{"compound": "ordered MnAs0.5P0.5", "space_group": "No. 59", "method": "DFT-r2SCAN", "net spin moment [μ_B/atom]": 0.0}
{"compound": "NbVO5", "space_group": "No. 7", "method": "DFT-r2SCAN", "net spin moment [μ_B/atom]": 0.0}
{"compound": "Y4ZrIn5", "space_group": "No. 123", "method": "DFT-r2SCAN", "net spin moment [μ_B/atom]": 0.0}
{"compound": "pyrochlore Ca2Ru2O7", "method": "DFT-r2SCAN", "net spin moment [μ_B/atom]": 0.0}
{"compound": "Y5Ag2In4", "space_group": "No. 55", "method": "DFT-r2SCAN", "net spin moment [μ_B/atom]": 0.0}
{"compound": "BaMg5O6", "space_group": "C2/m", "method": "DFT-r2SCAN", "net spin moment [μ_B/atom]": 0.0}
{"compound": "CaTh2Sc", "space_group": "No. 225", "method": "DFT-r2SCAN", "net spin moment [μ_B/atom]": 0.0}
{"compound": "Cr2Ni9Al", "space_group": "No. 123", "method": "DFT-r2SCAN", "net spin moment [μ_B/atom]": 0.3}
{"compound": "EuCrH5", "space_group": "No. 62", "method": "DFT-r2SCAN", "net spin moment [μ_B/atom]": 0.6}
{"compound": "Cu2HfO3", "space_group": "P-62m", "method": "DFT-r2SCAN", "net spin moment [μ_B/atom]": 0.0}
{"compound": "Rb2OsF6", "space_group": "Fm-3m", "method": "r2SCAN+D3(BJ)-ATM", "net spin moment [μ_B/atom]": 0.2}
{"compound": "Co2Ti3Nb(PO4)6", "space_group": "No. 146", "method": "r2SCAN+U", "net spin moment [μ_B/atom]": 0.0}
{"compound": "double perovskite tricalcium tungstate", "method": "DFT-HSE06", "net spin moment [μ_B/atom]": 0.0}
{"compound": "Sc2Fe17C2", "space_group": "No. 12", "method": "DFT-r2SCAN", "net spin moment [μ_B/atom]": 2.0}
{"compound": "RbFeOsP2", "space_group": "I-4m2", "method": "DFT-r2SCAN", "net spin moment [μ_B/atom]": 0.0}
{"compound": "K2MnBr2Cl2", "space_group": "No. 71", "method": "r2SCAN+U+rVV10", "net spin moment [μ_B/atom]": 0.0}